Simulation summary

## In2BiSe (space group No. 70)
HISS results
unit cell volume: 876.1 Å³
number of formula units Z: 8

## Heusler Ir2MnAl (space group Fm-3m)
r2SCAN meta-GGA results
volume of the conventional unit cell: 219.5 Å³
number of atoms in the cell: 16